UO2(H2PO2)2·H2O (space group P21/c) by r2SCAN+rVV10 -> highest phonon frequency 3573 cm-1, highest longitudinal phonon frequency at gamma 3573 cm-1, mean phonon frequency 819 cm-1, Debye temperature of the mean phonon frequency 1572 K, widest phonon gap 917 cm-1, zero point energy 152.4 meV/atom
monoclinic Co(H2PO4)2·2H2O (space group P21/c) by r2SCAN+U+rVV10 -> highest phonon frequency 3408 cm-1, highest longitudinal phonon frequency at gamma 3408 cm-1, mean phonon frequency 930 cm-1, Debye temperature of the mean phonon frequency 1785 K, widest phonon gap 1043 cm-1, zero point energy 173.0 meV/atom
tetragonal CdZnTe2 (space group I-42d) by r2SCAN+rVV10 -> highest phonon frequency 197 cm-1, highest longitudinal phonon frequency at gamma 197 cm-1, mean phonon frequency 115 cm-1, Debye temperature of the mean phonon frequency 220 K, widest phonon gap 11 cm-1, zero point energy 21.3 meV/atom
rhombohedral SiAs2Te4 (space group R-3m) by r2SCAN+rVV10 (remark: may be too low, without LO-TO splitting) -> highest phonon frequency 254 cm-1
monoclinic CsIn5S8 (space group C2/m) by r²SCAN -> highest phonon frequency 348 cm-1, highest longitudinal phonon frequency at gamma 348 cm-1, mean phonon frequency 175 cm-1, Debye temperature of the mean phonon frequency 336 K, widest phonon gap 10 cm-1, zero point energy 32.5 meV/atom
monoclinic Pd7Ga3 (space group C2/m) by r²SCAN -> highest phonon frequency 235 cm-1, mean phonon frequency 141 cm-1, Debye temperature of the mean phonon frequency 270 K, widest phonon gap 0 cm-1, zero point energy 26.1 meV/atom, isochoric specific heat at 298 K 0.250 J/(g K)
BaLaAgTe2S (space group Cmcm) by r2SCAN+rVV10 -> highest phonon frequency 246 cm-1, mean phonon frequency 110 cm-1, Debye temperature of the mean phonon frequency 212 K, widest phonon gap 35 cm-1, zero point energy 20.5 meV/atom, isochoric specific heat at 298 K 0.217 J/(g K)
monoclinic OsPS (space group P21/c) by r²SCAN -> highest phonon frequency 513 cm-1, mean phonon frequency 306 cm-1, Debye temperature of the mean phonon frequency 587 K, widest phonon gap 36 cm-1, zero point energy 56.9 meV/atom, isochoric specific heat at 298 K 0.243 J/(g K)
EuHfS3 (space group Pnma) by r²SCAN (remark: may be too low, without LO-TO splitting) -> highest phonon frequency 411 cm-1
La2ZrSe5 (space group Pnma) by r2SCAN+rVV10 -> highest phonon frequency 249 cm-1, highest longitudinal phonon frequency at gamma 249 cm-1, mean phonon frequency 135 cm-1, Debye temperature of the mean phonon frequency 260 K, widest phonon gap 0 cm-1, zero point energy 25.2 meV/atom
rhombohedral YIn3Se4 (space group R-3m) by r2SCAN+rVV10 (remark: may be too low, without LO-TO splitting) -> highest phonon frequency 227 cm-1
Ba3SrCa2Te6 (space group C2/m) by r2SCAN+rVV10 -> highest phonon frequency 194 cm-1, highest longitudinal phonon frequency at gamma 194 cm-1, mean phonon frequency 98 cm-1, Debye temperature of the mean phonon frequency 187 K, widest phonon gap 0 cm-1, zero point energy 18.2 meV/atom
tetragonal CaRh2P2 (space group I4/mmm) by r²SCAN -> highest phonon frequency 409 cm-1, mean phonon frequency 213 cm-1, Debye temperature of the mean phonon frequency 409 K, widest phonon gap 9 cm-1, zero point energy 39.6 meV/atom, isochoric specific heat at 298 K 0.368 J/(g K)
tetragonal MgCd4O5 (space group I4/m) by r²SCAN -> highest phonon frequency 520 cm-1, highest longitudinal phonon frequency at gamma 520 cm-1, mean phonon frequency 251 cm-1, Debye temperature of the mean phonon frequency 482 K, widest phonon gap 19 cm-1, zero point energy 46.7 meV/atom
orthorhombic CdSiAsP (space group I212121) by r²SCAN -> highest phonon frequency 479 cm-1, highest longitudinal phonon frequency at gamma 479 cm-1, mean phonon frequency 229 cm-1, Debye temperature of the mean phonon frequency 439 K, widest phonon gap 62 cm-1, zero point energy 42.5 meV/atom
orthorhombic pentalithium gallate (space group Pbca) by r²SCAN -> highest phonon frequency 758 cm-1, highest longitudinal phonon frequency at gamma 758 cm-1, mean phonon frequency 414 cm-1, Debye temperature of the mean phonon frequency 795 K, widest phonon gap 24 cm-1, zero point energy 77.1 meV/atom
orthorhombic Pt2NiGe (space group Fmmm) by r²SCAN (remark: may be too low, without LO-TO splitting) -> highest phonon frequency 248 cm-1
orthorhombic Cs2VF6 (space group Cmcm) by r2SCAN+U -> highest phonon frequency 695 cm-1, highest longitudinal phonon frequency at gamma 695 cm-1, mean phonon frequency 231 cm-1, Debye temperature of the mean phonon frequency 444 K, widest phonon gap 131 cm-1, zero point energy 43.0 meV/atom
MgAlCrS4 (space group Imma) by r²SCAN -> highest phonon frequency 443 cm-1, highest longitudinal phonon frequency at gamma 434 cm-1, mean phonon frequency 264 cm-1, Debye temperature of the mean phonon frequency 506 K, widest phonon gap 0 cm-1, zero point energy 49.1 meV/atom
hexagonal Cs3Rh2F9 (space group P63/mmc) by r²SCAN -> highest phonon frequency 596 cm-1, mean phonon frequency 235 cm-1, Debye temperature of the mean phonon frequency 450 K, widest phonon gap 98 cm-1, zero point energy 43.6 meV/atom, isochoric specific heat at 298 K 0.390 J/(g K)
monoclinic Ca4HoO(BO3)3 (space group Cm) by r²SCAN -> highest phonon frequency 1371 cm-1, highest longitudinal phonon frequency at gamma 1367 cm-1, mean phonon frequency 465 cm-1, Debye temperature of the mean phonon frequency 893 K, widest phonon gap 279 cm-1, zero point energy 86.6 meV/atom
monoclinic ScMo2O7F (space group P2/c) by r²SCAN -> highest phonon frequency 1023 cm-1, highest longitudinal phonon frequency at gamma 1000 cm-1, mean phonon frequency 393 cm-1, Debye temperature of the mean phonon frequency 753 K, widest phonon gap 14 cm-1, zero point energy 73.0 meV/atom
BaSr2S3 (space group P-3m1) by r2SCAN+rVV10 -> highest phonon frequency 281 cm-1, highest longitudinal phonon frequency at gamma 281 cm-1, mean phonon frequency 153 cm-1, Debye temperature of the mean phonon frequency 293 K, widest phonon gap 8 cm-1, zero point energy 28.4 meV/atom
Ba3MgTaNbO9 (space group P3m1) by r²SCAN -> highest phonon frequency 810 cm-1, highest longitudinal phonon frequency at gamma 803 cm-1, mean phonon frequency 311 cm-1, Debye temperature of the mean phonon frequency 597 K, widest phonon gap 50 cm-1, zero point energy 57.8 meV/atom
Sn2IF3 (space group C2221) by r²SCAN -> highest phonon frequency 441 cm-1, highest longitudinal phonon frequency at gamma 441 cm-1
monoclinic Na2PdP2O7 (space group C2/c) by r²SCAN -> highest phonon frequency 1231 cm-1, highest longitudinal phonon frequency at gamma 1230 cm-1, mean phonon frequency 459 cm-1, Debye temperature of the mean phonon frequency 881 K, widest phonon gap 136 cm-1, zero point energy 85.4 meV/atom
zinc-blende beryllium polonide by r²SCAN -> highest phonon frequency 503 cm-1, highest longitudinal phonon frequency at gamma 459 cm-1, mean phonon frequency 247 cm-1, Debye temperature of the mean phonon frequency 474 K, widest phonon gap 260 cm-1, zero point energy 46.0 meV/atom
monoclinic Sr2ScIrO6 (space group C2/m) by r²SCAN (remark: has imaginary modes; may be too low, without LO-TO splitting) -> highest phonon frequency 805 cm-1
tetragonal Na3CoO2 (space group P42/mnm) by r²SCAN -> highest phonon frequency 770 cm-1, mean phonon frequency 251 cm-1, Debye temperature of the mean phonon frequency 482 K, widest phonon gap 268 cm-1, zero point energy 46.7 meV/atom, isochoric specific heat at 298 K 0.808 J/(g K)
monoclinic Nb3O7F (space group Cm) by r²SCAN -> highest phonon frequency 999 cm-1, highest longitudinal phonon frequency at gamma 990 cm-1, mean phonon frequency 380 cm-1, Debye temperature of the mean phonon frequency 729 K, widest phonon gap 0 cm-1, zero point energy 70.7 meV/atom
orthorhombic Ba2BiF8 (space group Imm2) by r²SCAN (remark: may be too low, without LO-TO splitting) -> highest phonon frequency 444 cm-1
monoclinic FeAu2F8 (space group P21/c) by r2SCAN+U (remark: has imaginary modes; may be too low, without LO-TO splitting) -> highest phonon frequency 566 cm-1